Simulation summary

With HSE06 hybrid DFT, we obtain for CaPbBi2As2O12 in C2, #5 (remark: doubtful: it includes the strain energy of another functional's geometry) an energy of mixing ΔE_mix (reference states: CaBiAsO6 and PbBiAsO6, both in space group P312) of 7.038 meV per atom.